Simulation summary

At the DFT-HSE06 level, a substitutional magnesium impurity at the scandium site adjacent to a scandium vacancy in cubic O3Sc2 (Ia-3) (remark: Mg_Sc–v_Sc(+1) can rearrange into a lower defect; the host may rearrange around Mg_Sc–v_Sc(+1); the host may rearrange around v_Sc(+1)) shows a pairing energy for (Mg_Sc-V_Sc)^+ formed from Mg_Sc^0 + V_Sc^+ (positive means attraction) of 0.96 eV. According to r2SCAN+rVV10 and r2SCAN, Ga2SeTe2 (Cc) has a Froehlich coupling parameter of the electron polaron of 0.268, an E_b (electron polaron) of 5.8 meV, an electron polaron effective mass of 0.14 mₑ, a valence-band Fröhlich constant of 0.497, a stabilisation energy of the hole polaron of 11 meV and a mean LO phonon frequency ω_LO of 21 meV. At the r2SCAN+rVV10 level, Ni2Se4W (I-42m) (at 300 K) shows a median group speed of heat-carrying modes in the direction of poorest heat conduction of 0.99 km s⁻¹ and a median phonon lifetime (heat-carrying modes, minimum-κ direction) of 34 ps. At the WC level, In2NSn (P63/mmc) shows a computed electronic band gap of 0.00 eV. At the DFT-r2SCAN level, Li2P4S11 (C2) shows an enthalpy of formation of -0.47 eV/atom. According to QSGW, Mg3Sb2 (P-3m1) (on the r2SCAN+rVV10 structure) has a computed lowest direct bandgap of 2.23 eV. According to DFT-r2SCAN, BaMg3Pt2 (C2/m) has a bulk elastic modulus of 59 GPa. According to MACE-MPA-0 (machine-learned potential), HgMgS2 (Pmc21) has a volume of 25.1 Å³ per atom.